Simulation summary

GaInO₃ (R3c, #161) by DFT (PBEsol) → lowest optical phonon frequency at Γ (imaginary shown as negative) 133.2 cm^-1, direction-averaged lattice contribution to the thermal conductivity at 300 K 10.31 W/mK, 300 K lattice thermal conductivity (LTC) transverse to the c axis 10.18 W/mK, κL along the c axis at 300 K 10.56 W/mK, average lattice thermal conductivity of the isotopically pure crystal at 300 K 10.33 W/mK
C₅Mo₂Ta₂W (P3m1, #156) by PET-OMat-S (machine-learned potential) → lowest optical phonon frequency at Γ (imaginary shown as negative) 77.16 cm^-1